compound & space group & method & remark & result & measured \\
\hline
amorphous Ta71Hf22Zr7 oxide & - & r2SCAN+rVV10 & a learned potential made the glass & mass per unit volume 7.808 g/cm³; E 97.631 GPa; cation coordination number (mean) 5.861; bond length averaged over all bonds 2.010 angstrom; formation energy -3.191 eV atom⁻¹ & - \\
LaTaO4 & P2/c, #13 & GGA-PBEsol & - & crystal density 7.835 g/cm³; mean nearest-neighbor separation 2.006 angstrom; unit cell dimension a 5.299 angstrom; b-axis lattice constant 5.668 angstrom; c-axis lattice parameter 5.458 angstrom; cell angle beta (conventional cell) 97.06 ° & - \\
Co6PtAl & R-3m, #166 & r²SCAN & - & crystal density 9.92 g/cm³; energy above the lowest-energy combination of other phases 130 meV atom⁻¹; cohesion energy 4.85 eV atom⁻¹; DOS(E_F) 0.62 per eV per atom & - \\
Ba2Tl2O5 & Ima2, #46 & GGA-PBEsol & - & crystal density 7.845 g/cm³; mean nearest-neighbor separation 2.267 angstrom; unit cell dimension a 16.87 angstrom; b-axis lattice constant 6.311 angstrom; c-axis lattice parameter 6.071 angstrom; mean first-shell distance ⟨R⟩ for the Tl site 2.225 angstrom & - \\
Na2Al2O(BO3)2 & P-31c, #163 & r²SCAN & - & crystal density 2.53 g/cm³; energy above the lowest-energy combination of other phases 11 meV atom⁻¹; cohesion energy 5.97 eV atom⁻¹ & density = 2.532 g/cm³ (trigonal, powder, calculated from X-ray cell, X-ray Rietveld refinement) \\
Ti2SnO5 & P21 & r2SCAN+rVV10 & - & crystal density 4.82 g/cm³; energy above the lowest-energy combination of other phases 51 meV atom⁻¹; cohesion energy 6.29 eV atom⁻¹ & - \\
Co3Pt7 & C2/m, #12 & r²SCAN & - & crystal density 17.98 g/cm³; energy above the lowest-energy combination of other phases 24 meV atom⁻¹; cohesion energy 5.52 eV atom⁻¹; DOS(E_F) 0.84 per eV per atom & - \\
glassy (Ta2O5)0.351(HfO2)0.649 & - & r2SCAN+rVV10 & a learned potential made the glass & volumetric mass density 8.47 g/cm³ & - \\
amorphous Hf67Zr33 oxide & - & r2SCAN+rVV10 & a learned potential made the glass & mass per unit volume 8.119 g/cm³; E 146.669 GPa; cation coordination number (mean) 6.420; bond length averaged over all bonds 2.112 angstrom; formation energy -3.702 eV atom⁻¹ & - \\
CsGa(SeO4)2 & P-3, #147 & r2SCAN+rVV10 & - & crystal density 4.29 g/cm³; energy above the lowest-energy combination of other phases -48 meV atom⁻¹; cohesion energy 3.96 eV atom⁻¹ & - \\
Ti4Zn3Al & Pmmm, #47 & r²SCAN & - & crystal density 5.53 g/cm³; energy above the lowest-energy combination of other phases -1 meV atom⁻¹; cohesion energy 3.65 eV atom⁻¹; DOS(E_F) 0.46 per eV per atom & - \\
Zn2NiO4 & Imma, #74 & r2SCAN+U & - & crystal density 5.94 g/cm³ & - \\